AgPd2 in No. 139, (101)-oriented surface, top layer half a layer of Ag, then Pd
functional: r2SCAN meta-GGA
azimuthally averaged tensile surface stress: 1.3 N/m

BiCdClO2 in No. 11, on the r2SCAN+rVV10 structure
functional: r2SCANh
calculated energy gap: 4.2 eV

Sm2EuBeO5 in P21/c
functional: r2SCAN meta-GGA
effective mass of electrons: 0.90 m₀

Ba6S2SeTe3 in No. 12, La_Ba center, site 4i at 0.24 0 0.73
functional: r2SCAN+rVV10 with HSE06 band edges
donor level (1+/0) above E_v: 2.31 eV
donor level (1+/0) below E_c: 0.04 eV

LaTaN3 in C2/m
functional: r2SCAN meta-GGA
absolute value of eQV_zz/h at the tantalum nucleus: 503 MHz
highest pure quadrupole resonance frequency of tantalum: 96.6 MHz

KCeSe4 in P4/nbm, at 300 K
functional: r2SCAN+rVV10
lattice contribution to the thermal conductivity along a within one grain of size 100 nm: 2.0 W m⁻¹ K⁻¹
intragranular κ_lat along the b axis (grain size 100 nm): 2.0 W m⁻¹ K⁻¹
lattice thermal conductivity along the c axis within a single 100 nm grain: 0.63 W m⁻¹ K⁻¹

C6H5Br3Se in C2/c, (021) surface, ending in H (out of HBr) over half a plane of C2H2Br2, H, C, C, Br (out of HBr) and H, from the bulk band edges
functional: r2SCAN+rVV10
conduction band minimum below the vacuum level: 4.8 eV

RbLiNbF6 in P-31c
functional: HSE06 hybrid DFT
calculated energy gap: 2.4 eV

InTb5Zn4 in No. 123, (110)-oriented surface
functional: r2SCAN meta-GGA
remark: on (110), N next to Tb, H to Tb and Zn
r²SCAN barrier height ΔE‡ for dissociating adsorbed NH3: 0.94 eV
transition-state energy E_TS for dissociative adsorption of NH3 (r²SCAN): -0.083 eV
final-state energy for NH3 dissociation onto adjacent sites (r2SCAN): -1.80 eV

Dy2EuS4 in No. 62
functional: r2SCAN meta-GGA
mean Bader basin volume V_Bader of Eu: 20.1 Å³
mean Bader basin volume V_Bader of Dy: 15.6 Å³
mean Bader basin volume V_Bader of S: 29.1 Å³

B2BaC16 in No. 65
functional: r2SCAN meta-GGA
percentage of the positive CTE contribution offset by negative-Grüneisen modes at 300 K (r2SCAN): 72 %
fully quasi-harmonic mean linear thermal expansivity at T = 300 K computed with r2SCAN: 1.1 10⁻⁶/K

AuIn2Pd in No. 123
functional: SevenNet-l3i5 (machine-learned potential)
remark: doubtful: it relaxed to a cell whose proportions differ from the given one's by over 8%
frequency of the lowest Γ-point optical mode (negative values denote imaginary frequencies): 37.27 1/cm

4H-carborundum, vanadium substitutional on silicon
functional: HSE06 hybrid DFT
remark: shallow levels aren't counted
highest charge state in which the defect is stable: 1 e
most negative stable charge state: -1 e

hexagonal zinc thioindate in No. 164, holes
functional: HSE06 + SOC
Seebeck coefficient (1e+18 cm⁻³ doping, 300 K): 674 μV/K
Seebeck coefficient (1e+19 cm⁻³ doping, 300 K): 475 μV/K
Seebeck coefficient (1e+20 cm⁻³ doping, 300 K): 276 μV/K
Seebeck coefficient (1e+21 cm⁻³ doping, 300 K): 75 μV/K

CsRb(IO3)2 in Pm
functional: r2SCAN meta-GGA
m_e* along c: 0.46 m₀
m_e*[010]: 0.53 m₀
electron effective mass m_e* along the a direction: 1.3 m₀

NASICON-type AgHf2O12P3
functional: r2SCAN meta-GGA
magnetic moment per atom: 0.0 μB per atom